Computed values

r2SCAN meta-GGA predicts that Na2CeMnSe4 in P2/m has a ⟨V_Bader⟩(Na) of 9.7 Å³, a ⟨V_Bader⟩(Ce) of 19.2 Å³, a ⟨V_Bader⟩(Mn) of 13.2 Å³ and a ⟨V_Bader⟩(Se) of 36.2 Å³. r²SCAN+rVV10 gives K2USb2S6 in C2/m, monoclinic a ⟨V_Bader⟩(K) of 21.9 Å³, a ⟨V_Bader⟩(U) of 19.9 Å³, a ⟨V_Bader⟩(Sb) of 20.4 Å³ and a ⟨V_Bader⟩(S) of 32.5 Å³. r²SCAN+rVV10 predicts that CrTi4Te8 in C2/m has a ⟨V_Bader⟩(Cr) of 12.8 Å³, a ⟨V_Bader⟩(Ti) of 11.3 Å³ and a ⟨V_Bader⟩(Te) of 34.9 Å³. r²SCAN+rVV10 gives PbOs2O2Cl6 in Immm, orthorhombic a ⟨V_Bader⟩(Pb) of 22.0 Å³, a ⟨V_Bader⟩(Os) of 13.2 Å³, a ⟨V_Bader⟩(O) of 12.4 Å³ and a ⟨V_Bader⟩(Cl) of 24.8 Å³. r²SCAN+U predicts that Ra4CeMn3O12 in R-3m, rhombohedral has a ⟨V_Bader⟩(Ra) of 25.4 Å³, a ⟨V_Bader⟩(Ce) of 14.9 Å³, a ⟨V_Bader⟩(Mn) of 6.7 Å³ and a ⟨V_Bader⟩(O) of 13.0 Å³. r²SCAN+rVV10 predicts that LiAuBr4 in P21/c, monoclinic has a ⟨V_Bader⟩(Li) of 4.0 Å³, a ⟨V_Bader⟩(Au) of 20.2 Å³ and a ⟨V_Bader⟩(Br) of 33.5 Å³. r²SCAN+rVV10 gives KAu3SeS in P3m1, trigonal a ⟨V_Bader⟩(K) of 22.8 Å³, a ⟨V_Bader⟩(Au) of 27.4 Å³, a ⟨V_Bader⟩(Se) of 27.4 Å³ and a ⟨V_Bader⟩(S) of 24.6 Å³. r2SCAN meta-GGA gives Mg4Pt2Ga3 in C2/m a ⟨V_Bader⟩(Mg) of 6.4 Å³, a ⟨V_Bader⟩(Pt) of 32.0 Å³ and a ⟨V_Bader⟩(Ga) of 23.4 Å³. r2SCAN meta-GGA gives LaIr3Al5 in Pnma, orthorhombic a ⟨V_Bader⟩(La) of 20.8 Å³, a ⟨V_Bader⟩(Ir) of 32.7 Å³ and a ⟨V_Bader⟩(Al) of 6.6 Å³. r2SCAN meta-GGA predicts that Ca4PtAu in C2/c, monoclinic has a ⟨V_Bader⟩(Ca) of 18.5 Å³, a ⟨V_Bader⟩(Pt) of 43.2 Å³ and a ⟨V_Bader⟩(Au) of 56.7 Å³. r2SCAN meta-GGA predicts that Ta2MnFe3 in R-3m has a ⟨V_Bader⟩(Ta) of 15.2 Å³, a ⟨V_Bader⟩(Mn) of 12.3 Å³ and a ⟨V_Bader⟩(Fe) of 12.7 Å³. r2SCAN meta-GGA predicts that La2Ir4GaSn3 in P-4m2, tetragonal has a ⟨V_Bader⟩(La) of 21.7 Å³, a ⟨V_Bader⟩(Ir) of 24.7 Å³, a ⟨V_Bader⟩(Ga) of 14.9 Å³ and a ⟨V_Bader⟩(Sn) of 18.5 Å³. r2SCAN meta-GGA gives Ca4RhGe in C2/c, monoclinic a ⟨V_Bader⟩(Ca) of 18.1 Å³, a ⟨V_Bader⟩(Rh) of 42.4 Å³ and a ⟨V_Bader⟩(Ge) of 54.8 Å³. r²SCAN+rVV10 predicts that CsRbPtS2 in Imm2, orthorhombic has a ⟨V_Bader⟩(Cs) of 32.9 Å³, a ⟨V_Bader⟩(Rb) of 26.8 Å³, a ⟨V_Bader⟩(Pt) of 23.5 Å³ and a ⟨V_Bader⟩(S) of 26.4 Å³. r²SCAN+rVV10 gives NaTlZnCl4 in P21/m a ⟨V_Bader⟩(Na) of 9.8 Å³, a ⟨V_Bader⟩(Tl) of 31.1 Å³, a ⟨V_Bader⟩(Zn) of 11.8 Å³ and a ⟨V_Bader⟩(Cl) of 32.0 Å³. r²SCAN+rVV10 gives 4Hb-tantalum diselenide in P63/mmc, hexagonal a ⟨V_Bader⟩(Ta) of 13.7 Å³ and a ⟨V_Bader⟩(Se) of 26.2 Å³. r²SCAN+rVV10 gives BaGeS3 in P21/c a ⟨V_Bader⟩(Ba) of 27.2 Å³, a ⟨V_Bader⟩(Ge) of 12.7 Å³ and a ⟨V_Bader⟩(S) of 28.2 Å³. r2SCAN meta-GGA predicts that ScNiPb in P-62m, hexagonal has a ⟨V_Bader⟩(Sc) of 11.8 Å³, a ⟨V_Bader⟩(Ni) of 18.3 Å³ and a ⟨V_Bader⟩(Pb) of 25.4 Å³. r²SCAN+rVV10 gives C13H4BF10NO2S in P-1, triclinic a ⟨V_Bader⟩(F) of 15.0 Å³. r2SCAN meta-GGA gives Sm-type dysprosium a ⟨V_Bader⟩(Dy) of 31.9 Å³. r²SCAN+rVV10 gives Y2Bi in Pnma, orthorhombic a ⟨V_Bader⟩(Y) of 22.4 Å³ and a ⟨V_Bader⟩(Bi) of 43.9 Å³. r2SCAN meta-GGA gives KPdF5 in C2/c, monoclinic a ⟨V_Bader⟩(K) of 19.2 Å³, a ⟨V_Bader⟩(Pd) of 10.4 Å³ and a ⟨V_Bader⟩(F) of 15.2 Å³. r²SCAN+rVV10 gives Cs3SbBr6 in P42/m, tetragonal a ⟨V_Bader⟩(Cs) of 37.9 Å³, a ⟨V_Bader⟩(Sb) of 20.2 Å³ and a ⟨V_Bader⟩(Br) of 40.0 Å³. r2SCAN meta-GGA gives CaSc5Al3 in P63/mcm, hexagonal a ⟨V_Bader⟩(Ca) of 14.6 Å³, a ⟨V_Bader⟩(Sc) of 14.6 Å³ and a ⟨V_Bader⟩(Al) of 37.7 Å³.